Computed values

Q: What does r2SCAN+rVV10 give for K2GeP2 (space group Ibam)?
A: The M_tot is 0.00 μB per formula unit.

Task: estimate the DFT-PBE result for TiGa₃O₆ (space group R3) (remark: another spin order may be lower).
Answer: M_tot 0.91 μB per formula unit

Q: What does r2SCAN+rVV10 give for Cs₂Tl₃I₅Br₂ (space group Pmmm)?
A: The M_tot is 0.00 μB per formula unit.

Task: estimate the DFT-PBE result for W₃ReFe₈ (space group P3m1) (remark: doubtful; another spin order may be lower).
Answer: M_tot 5.77 μB per formula unit

Q: What does DFT-r2SCAN give for LaCoGe₃ (space group I4mm)?
A: The M_tot is 0.00 μB per formula unit.

Task: estimate the DFT-r2SCAN result for Li₁₈Ge₄O₁₇ (space group I4̄).
Answer: M_tot 0.00 μB per formula unit

Task: estimate the rev-vdW-DF2 result for CdI2-type titanium ditelluride.
Answer: M_tot 0.00 μB per formula unit

Q: What does r2SCAN+rVV10 give for RbEuI₃ (space group Cmcm)?
A: The M_tot is 7.0 μB per formula unit.

Q: What does DFT-HSE06 give for BaVAs2O8 (space group C2/m) (remark: other calculations of this phase find no net moment)?
A: The M_tot is 1.00 μB per formula unit.

Q: What does DFT-HSE06 give for cesium zinc phosphate (space group Pna2₁)?
A: The M_tot is 0.00 μB per formula unit.

Q: What does r2SCAN+rVV10 give for CsFeSnS₃ (space group Cmcm)?
A: The M_tot is 0.00 μB per formula unit.

Q: What does DFT-HSE06 give for Ca₂₃Ge₄SbO₃₂ (space group Amm2) (remark: the magnetic order is undecided)?
A: The M_tot is 1.00 μB per formula unit.